DFT results

rhombohedral Mn4 Pu1 S8 (R-3m) / r²SCAN / local magnetic moment on Pu 4.74 μ_B
monoclinic Ag2 Te6 Ti1 V2 (C2/m) / r2SCAN+rVV10 / local magnetic moment on Ti 0.19 μ_B / local magnetic moment on V 2.10 μ_B
orthorhombic Ir6 Ni5 W1 (Immm) / r²SCAN / local magnetic moment on W -0.03 μ_B
EuRh6Si4 (P-6m2) / r²SCAN / local magnetic moment on Eu 6.63 μ_B
Y10RuCd3 (P63/mmc) / r²SCAN / local magnetic moment on Ru -0.09 μ_B
cubic Co2 Si1 V1 (Fm-3m) / r²SCAN / local magnetic moment on Co 1.20 μ_B / local magnetic moment on V 0.69 μ_B
tetragonal Mn1 O4 Yb1 (I4_1/amd) / r2SCAN+U / local magnetic moment on Yb -0.91 μ_B / local magnetic moment on Mn 1.52 μ_B
orthorhombic Am1 Ba1 Cu1 S3 (Cmcm) / r²SCAN / local magnetic moment on Cu -0.07 μ_B / local magnetic moment on Am 5.88 μ_B